Compound & Symmetry & System & Functional & Result \\
\hline
Ge$_3$STe$_5$ & #156 & - & rVV10 & lowest zone-center optical phonon frequency (negative if imaginary) -64.08 cm⁻¹ \\
ZrGeO$_4$ (zirconium germanate) & #141 & biaxially strained by +0.5% in the (001) plane & r²SCAN & lowest zone-center optical phonon frequency (negative if imaginary) 116.2 cm⁻¹; orientation-averaged phonon thermal conductivity at room temperature 13.98 W/m·K; in-plane (⊥ c) lattice thermal conductivity at room temperature 13.02 W/m·K; c-axis component of the lattice thermal conductivity tensor at room temperature 15.91 W/m·K; κ$_l$,avg (300 K, no isotope scattering) 14.21 W/m·K \\
VIrCo & #194 & biaxially strained by -1.5% in the (0001) plane & HSE06 & lowest zone-center optical phonon frequency (negative if imaginary) 142.3 cm⁻¹ \\
TiPtAuCu & #119 & - & PBEsol & lowest zone-center optical phonon frequency (negative if imaginary) 92.61 cm⁻¹ \\
CaRhSiN & #129 & - & PET-OMAD-S (machine-learned potential) & lowest zone-center optical phonon frequency (negative if imaginary) 108.0 cm⁻¹ \\
MgCu$_2$GeSe$_4$ & #121 & +3% [001] uniaxial strain & PET-OMat-S (machine-learned potential) & lowest zone-center optical phonon frequency (negative if imaginary) 57.55 cm⁻¹ \\
Ba2LaNbO6 & R-3 & +0.8% biaxial strain in the (0001) plane & r²SCAN & lowest zone-center optical phonon frequency (negative if imaginary) 51.00 cm⁻¹; mean high-frequency relative permittivity 4.486; polarization-averaged long-wavelength refractive index 2.118; Δn (n$_e$ − n$_o$) -0.026 \\
Mg$_4$ScAlO$_7$ & #194 & - & SevenNet-0 (machine-learned potential) & lowest zone-center optical phonon frequency (negative if imaginary) 37.46 cm⁻¹ \\
Au$_2$CaSiTe$_4$ & #121 & - & r²SCAN & lowest zone-center optical phonon frequency (negative if imaginary) -29.06 cm⁻¹ \\
InGa5ScSb7 & R3m & - & r²SCAN & lowest zone-center optical phonon frequency (negative if imaginary) 16.34 cm⁻¹ \\
BeCd2Se3 & P3m1 & - & PET-OMat-S (machine-learned potential) & lowest zone-center optical phonon frequency (negative if imaginary) 24.66 cm⁻¹ \\
BAl$_6$N$_6$Sb & #160 & - & MACE-MPA-0 (machine-learned potential) & lowest zone-center optical phonon frequency (negative if imaginary) 42.09 cm⁻¹ \\